Computed values

Compound; Symmetry; Theory; Wavelength (dip in reflectance) [nm]; Reflectance (dip in reflectance) [%]
orthorhombic BaSrPdPt; Amm2; DFT (r2SCAN); 400; 40
orthorhombic Y4Co3Ge8; Pmm2; DFT (r2SCAN); 740; 43
Zr2Ti2GeSi; P4mm; DFT (r2SCAN); 480; 48
Mg2Ir5BeB2; P4/mbm; DFT (r2SCAN); 510; 37
BaCu3Zn2; P6/mmm; DFT (r2SCAN); 480; 42
BaMg2Ir2; I4/mmm; DFT (r2SCAN); 460; 53
tetragonal Ba2SrCaCu; P4/mmm; DFT (r2SCAN); 440; 35
tetragonal TaSb2; I4/mcm; DFT (r2SCAN); 410; 48